HSE06 run on AlGa3Sb3N [Pmm2, No. 25] finished: E_f = -0.12 eV/atom
GAM run on Cu4Zr3Sc [I4/mmm, No. 139], ordered I4/mmm structure with 50% unlike-atom pairs (remark: doubtful: it includes the strain energy of another functional's geometry) finished: E_f = -0.01 eV/atom
r2SCAN run on W3Ti2As4 [Cm, No. 8] finished: E_f = -0.41 eV/atom
r2SCAN run on GaMnHf4 [P4/mcc, No. 124] finished: E_f = -0.17 eV/atom